Calculated properties

CsK3Cl4 (Pm-3m) | GGA-PBE (remark: doubtful) | harmonic mean of the directional hole effective masses: 1.401 m0
CaF2 (Fm-3m), at 5 GPa | RPBE | harmonic mean of the directional hole effective masses: 2.052 m0
2H delafossite silver indium oxide | GLLB-SC (remark: doubtful) | harmonic mean of the directional hole effective masses: 2.171 m0
MgTe (magnesium telluride) (P6_3mc), at p = 4.5 GPa | GGA-PBE | harmonic mean of the directional hole effective masses: 0.470 m0
rhombohedral barium metatitanate (R3m), uniaxially strained by -3% along [0001] | GGA-PBE | harmonic mean of the directional hole effective masses: 1.210 m0 | strain energy: 8.363 meV atom⁻¹ | applied uniaxial stress (σ > 0 for tension): -7.043 GPa
ZnO (zinc monoxide) (F-43m), uniaxially strained by +1.2% along [110] | LDA | harmonic mean of the directional hole effective masses: 0.339 m0 | strain energy: 0.578 meV atom⁻¹ | applied uniaxial stress (σ > 0 for tension): 1.338 GPa; vs measured: unstrained ZnO (wurtzite, P63mc): hole mass = 0.59 m_e
c-boron monoarsenide, +1.2% (111) biaxial strain | r²SCAN | harmonic mean of the directional hole effective masses: 0.219 m0 | strain energy: 4.470 meV atom⁻¹ | half-trace of the in-plane stress tensor (compression negative): 4.327 GPa
NaTlO2 (R-3m), at p = 3 GPa | LDA | harmonic mean of the directional hole effective masses: 1.091 m0
Cs3KI4 (Pm-3m) | GGA-PBE | harmonic mean of the directional hole effective masses: 1.284 m0 | Hill shear modulus: 4.27 GPa | Young's modulus (Voigt–Reuss–Hill average): 11.01 GPa | Γ-point frequency of the computational cell's topmost phonon branch: 65.57 cm⁻¹ | KI–CsI mixing energy (Fm-3m endmembers as reference): 18.04 meV atom⁻¹ | polycrystalline Poisson's ratio ν (Hill average): 0.289
Na2O (sodium monoxide) (Fm-3m), uniaxially strained by -1% along [001] | LAK (remark: doubtful) | harmonic mean of the directional hole effective masses: 5.550 m0
cubic perovskite caesium magnesium fluoride, at the lattice parameters of RbMgF3 | r²SCAN (remark: doubtful) | harmonic mean of the directional hole effective masses: 1.119 m0
GaAlP2 (P3m1) | mBJ | harmonic mean of the directional hole effective masses: 0.397 m0
CsCuO2 (Cmcm), +1.5% biaxial strain in the (001) plane, other dimensions held | TPSS (remark: doubtful) | harmonic mean of the directional hole effective masses: 2.331 m0
Al2Ga3BN6 (P3m1) | GGA-PBEsol | harmonic mean of the directional hole effective masses: 1.064 m0 | Hill shear modulus: 127.9 GPa | Young's modulus (Voigt–Reuss–Hill average): 319.7 GPa | elastic stiffness coefficient c11: 417.7 GPa | elastic stiffness coefficient c12: 129.1 GPa | elastic stiffness coefficient c13: 93.55 GPa
antifluorite disodium telluride, -2.4% (001) biaxial strain | WC | harmonic mean of the directional hole effective masses: 0.626 m0 | strain energy: 4.486 meV atom⁻¹ | half-trace of the in-plane stress tensor (compression negative): -0.937 GPa
Al3PAs2 (I-4m2) | GGA-PBEsol | harmonic mean of the directional hole effective masses: 0.268 m0 | Hill shear modulus: 41.46 GPa | Young's modulus (Voigt–Reuss–Hill average): 105.4 GPa | elastic stiffness coefficient c11: 140.9 GPa | elastic stiffness coefficient c12: 32.31 GPa
Rb4IBr3 (Pm-3m) | optB88-vdW | harmonic mean of the directional hole effective masses: 1.230 m0 | Hill shear modulus: 7.09 GPa | Young's modulus (Voigt–Reuss–Hill average): 18.24 GPa | Γ-point frequency of the computational cell's topmost phonon branch: 114.2 cm⁻¹ | RbI–RbBr mixing energy (Fm-3m endmembers as reference): 15.09 meV atom⁻¹ | polycrystalline Poisson's ratio ν (Hill average): 0.286
CaCd2P2 (P-3m1), on the lattice of CaZn2P2 | r2SCAN+D3(BJ) | harmonic mean of the directional hole effective masses: 0.235 m0
Y2O2Te (yttrium oxytelluride) (I4/mmm) | GGA-PBEsol | harmonic mean of the directional hole effective masses: 0.405 m0
Li2PBiO6 (R3) | mBJ (remark: doubtful) | harmonic mean of the directional hole effective masses: 3.785 m0
Ta2O5 (Cmmm), -1% biaxial strain in the (010) plane | GGA-PBEsol | harmonic mean of the directional hole effective masses: 2.049 m0 | strain energy: 4.647 meV atom⁻¹ | half-trace of the in-plane stress tensor (compression negative): -5.441 GPa
MgGeN2 (magnesium germanium nitride) (R-3m) | r²SCAN | harmonic mean of the directional hole effective masses: 0.699 m0
InAlSb2 (P-4m2), at the lattice parameters of GaAlSb2 | LDA | harmonic mean of the directional hole effective masses: 0.127 m0
Sn2SSe3 (P-3m1), +1% biaxial strain in the (0001) plane | PBE+D3 | harmonic mean of the directional hole effective masses: 0.589 m0 | strain energy: 1.786 meV atom⁻¹ | half-trace of the in-plane stress tensor (compression negative): 1.088 GPa
MgHgS2 (P-4m2), uniaxially strained by -3% along [001] | PBE+D3(BJ) | harmonic mean of the directional hole effective masses: 0.346 m0 | strain energy: 1.694 meV atom⁻¹ | applied uniaxial stress (σ > 0 for tension): -0.553 GPa
half-Heusler HfPtGe (F-43m) | AM05 | harmonic mean of the directional hole effective masses: 0.324 m0
Y3LuNi4Sb4 (P-43m) | LDA (remark: doubtful: the gap is so narrow that the bands may be inverted) | harmonic mean of the directional hole effective masses: 0.260 m0
BaSb2O6 (barium metaantimonate) (P-31m), at the lattice parameters of SrSb2O6 | GGA-PBEsol (remark: doubtful) | harmonic mean of the directional hole effective masses: 1.770 m0
macedonite (lead(II) titanate), -1% (001) biaxial strain | r²SCAN | harmonic mean of the directional hole effective masses: 0.516 m0 | strain energy: 0.919 meV atom⁻¹ | half-trace of the in-plane stress tensor (compression negative): -1.100 GPa
MgPbSnSe3 (P3m1) | BLYP | harmonic mean of the directional hole effective masses: 0.199 m0
B2NP (I-42d), +0.5% (110) biaxial strain | GGA-PBEsol | harmonic mean of the directional hole effective masses: 0.653 m0 | Hill shear modulus: 221.8 GPa | Young's modulus (Voigt–Reuss–Hill average): 506.0 GPa | strain energy: 0.784 meV atom⁻¹ | half-trace of the in-plane stress tensor (compression negative): 3.042 GPa
Ca2AsCl (R-3m) | PBEsol+D3 | harmonic mean of the directional hole effective masses: 0.555 m0 | Hill shear modulus: 24.28 GPa | Young's modulus (Voigt–Reuss–Hill average): 60.39 GPa | elastic stiffness coefficient c11: 79.66 GPa | elastic stiffness coefficient c12: 25.14 GPa